Calculated properties

Within r2SCAN+rVV10 shifted to the HSE06 gap, TlRbI2 (P4/mmm, No. 123) is found to have a long-wavelength refractive index of 2.19, an ε_∞ of 4.81, a refractive index n (λ = 589 nm) of 2.33, a static electronic birefringence of 0.006, a Δn(589 nm) of 0.015 and a ν_d of 11. BiSmRa2O6 (Fm-3m, No. 225) was studied in r2SCAN shifted to the HSE06 gap (remark: 4f levels left out), where its long-wavelength refractive index equals 2.04, its ε_∞ equals 4.17, its refractive index n (λ = 589 nm) equals 2.10, its ν_d equals 26, its optical absorption edge at 1 μm⁻¹ (direct transitions only) equals 4.17 eV and its calculated E_onset − E_g equals 0.47 eV. WMg2O5 (Cmcm, No. 63) was studied in r2SCAN shifted to the HSE06 gap, where its long-wavelength refractive index equals 1.98, its ε_∞ equals 3.93, its refractive index n (λ = 589 nm) equals 2.04, its static electronic birefringence equals 0.115, its Δn(589 nm) equals 0.124 and its ν_d equals 24. CrBeRbS3 (Cmcm, No. 63) was studied in r2SCAN shifted to the HSE06 gap, where its long-wavelength refractive index equals 2.36, its ε_∞ equals 5.56, its refractive index n (λ = 589 nm) equals 2.61, its static electronic birefringence equals 0.236, its Δn(589 nm) equals 0.471 and its optical absorption edge at 1 μm⁻¹ (direct transitions only) equals 2.44 eV. NbBaF6 (R-3m, No. 166) was studied in r2SCAN shifted to the HSE06 gap, where its long-wavelength refractive index equals 1.58, its ε_∞ equals 2.51, its refractive index n (λ = 589 nm) equals 1.62, its static electronic birefringence equals 0.030, its Δn(589 nm) equals 0.022 and its optical absorption edge at 1 μm⁻¹ (direct transitions only) equals 2.33 eV. C17H12F4O (P-1, No. 2) was studied in r2SCAN+rVV10 shifted to the HSE06 gap, where its long-wavelength refractive index equals 1.84, its ε_∞ equals 3.38, its refractive index n (λ = 589 nm) equals 1.94, its static electronic birefringence equals 0.681, its Δn(589 nm) equals 0.873 and its optical absorption edge at 1 μm⁻¹ (direct transitions only) equals 3.52 eV. Si2N3H (Cmc2_1, No. 36) was studied in r2SCAN shifted to the HSE06 gap, where its long-wavelength refractive index equals 1.85, its ε_∞ equals 3.43, its refractive index n (λ = 589 nm) equals 1.87, its static electronic birefringence equals 0.041, its Δn(589 nm) equals 0.042 and its ν_d equals 57. Within r2SCAN shifted to the HSE06 gap, RhNaFr2F6 (Fm-3m, No. 225) is found to have a long-wavelength refractive index of 1.62, an ε_∞ of 2.62, a refractive index n (λ = 589 nm) of 1.63, a ν_d of 66, an optical absorption edge at 1 μm⁻¹ (direct transitions only) of 7.19 eV and a calculated E_onset − E_g of 2.84 eV. Within r2SCAN shifted to the HSE06 gap + spin-orbit coupling, C8H20Br4N2Pb (P2_1/c, No. 14) is found to have a long-wavelength refractive index of 1.83, an ε_∞ of 3.37, a refractive index n (λ = 589 nm) of 1.93, a static electronic birefringence of 0.044, a Δn(589 nm) of 0.083 and an optical absorption edge at 1 μm⁻¹ (direct transitions only) of 2.54 eV. Ge3As2P (C2/m) was studied in r2SCAN+rVV10 shifted to the HSE06 gap, where its long-wavelength refractive index equals 3.52, its ε_∞ equals 12.4, its refractive index n (λ = 589 nm) equals 4.08, its static electronic birefringence equals 0.018, its Δn(589 nm) equals 0.484 and its optical absorption edge at 1 μm⁻¹ (direct transitions only) equals 1.39 eV. Within r2SCAN shifted to the HSE06 gap, PdNa2F5 (C2/m, No. 12) is found to have a long-wavelength refractive index of 1.83, an ε_∞ of 3.34, a refractive index n (λ = 589 nm) of 2.08, a static electronic birefringence of 0.784, a Δn(589 nm) of 1.315 and an optical absorption edge at 1 μm⁻¹ (direct transitions only) of 3.02 eV. Within r2SCAN shifted to the HSE06 gap, Fe2Ca3N4 (Imm2, No. 44) is found to have a long-wavelength refractive index of 2.51, an ε_∞ of 6.30, a refractive index n (λ = 589 nm) of 2.89, a static electronic birefringence of 0.694, a Δn(589 nm) of 0.909 and an optical absorption edge at 1 μm⁻¹ (direct transitions only) of 2.22 eV. Within r2SCAN shifted to the HSE06 gap, CmZnPO (R-3m, No. 166) is found to have a long-wavelength refractive index of 2.87, an ε_∞ of 8.22, a refractive index n (λ = 589 nm) of 3.16, a static electronic birefringence of 0.056, a Δn(589 nm) of 0.105 and an optical absorption edge at 1 μm⁻¹ (direct transitions only) of 2.51 eV. Within r2SCAN shifted to the HSE06 gap, GeB2S4 (Cccm, No. 66) is found to have a long-wavelength refractive index of 2.89, an ε_∞ of 8.32, a refractive index n (λ = 589 nm) of 3.17, a static electronic birefringence of 0.120, a Δn(589 nm) of 0.215 and a ν_d of 7.6. Within r2SCAN shifted to the HSE06 gap, Ti2CrNa2Se6 (P-1, No. 2) is found to have a long-wavelength refractive index of 3.01, an ε_∞ of 9.05, a refractive index n (λ = 589 nm) of 3.05, a static electronic birefringence of 0.731, a Δn(589 nm) of 1.141 and an optical absorption edge at 1 μm⁻¹ (direct transitions only) of 1.33 eV. Within r2SCAN shifted to the HSE06 gap, Na6Si2S7 (C2/c, No. 15) is found to have a long-wavelength refractive index of 1.96, an ε_∞ of 3.84, a refractive index n (λ = 589 nm) of 2.02, a static electronic birefringence of 0.009, a Δn(589 nm) of 0.009 and a ν_d of 22. Within r2SCAN+rVV10 shifted to the HSE06 gap, In2TeSe2 (C2/m, No. 12) is found to have a long-wavelength refractive index of 3.14, an ε_∞ of 9.87, a refractive index n (λ = 589 nm) of 3.69, a static electronic birefringence of 0.181, a Δn(589 nm) of 0.759 and an optical absorption edge at 1 μm⁻¹ (direct transitions only) of 1.15 eV. Within r2SCAN shifted to the HSE06 gap, VAg2F7 (C2/c, No. 15) is found to have a long-wavelength refractive index of 2.21, an ε_∞ of 4.86, a refractive index n (λ = 589 nm) of 2.39, a static electronic birefringence of 0.092, a Δn(589 nm) of 0.607 and an optical absorption edge at 1 μm⁻¹ (direct transitions only) of 1.30 eV. UPa2NaO8 (F222, No. 22) was studied in r2SCAN shifted to the HSE06 gap, where its long-wavelength refractive index equals 2.16, its ε_∞ equals 4.68, its refractive index n (λ = 589 nm) equals 2.22, its static electronic birefringence equals 0.068, its Δn(589 nm) equals 0.068 and its ν_d equals 27. Within r2SCAN shifted to the HSE06 gap, kalsilite (AlKSiO4) (P6_3, No. 173) is found to have a long-wavelength refractive index of 1.52, an ε_∞ of 2.31, a refractive index n (λ = 589 nm) of 1.53, a static electronic birefringence of 0.004, a Δn(589 nm) of 0.004 and a ν_d of 79. As measured, it has a refractive index of 1.54 (kalsilite, at 589 nm, single listed value) and a size of the birefringence of 0.005 (kalsilite, at 589 nm). Within r2SCAN+U shifted to the HSE06 gap, FeMgNaF6 (P321, No. 150) is found to have a long-wavelength refractive index of 1.44, an ε_∞ of 2.07, a refractive index n (λ = 589 nm) of 1.45, a static electronic birefringence of 0.017, a Δn(589 nm) of 0.018 and a ν_d of 56. Within r2SCAN shifted to the HSE06 gap, Na2LiScCl6 (R3) is found to have a long-wavelength refractive index of 1.70, an ε_∞ of 2.88, a refractive index n (λ = 589 nm) of 1.72, a static electronic birefringence of 0.000, a Δn(589 nm) of 0.000 and a ν_d of 35. NaKS3 (Cmc2_1, No. 36) was studied in r2SCAN+rVV10 shifted to the HSE06 gap, where its long-wavelength refractive index equals 2.02, its ε_∞ equals 4.06, its refractive index n (λ = 589 nm) equals 2.14, its static electronic birefringence equals 0.463, its Δn(589 nm) equals 0.580 and its optical absorption edge at 1 μm⁻¹ (direct transitions only) equals 2.47 eV. Within r2SCAN+rVV10 shifted to the HSE06 gap, (C8H14N2)Br2 (P-1, No. 2) is found to have a long-wavelength refractive index of 1.77, an ε_∞ of 3.14, a refractive index n (λ = 589 nm) of 1.81, a static electronic birefringence of 0.226, a Δn(589 nm) of 0.254 and a ν_d of 29.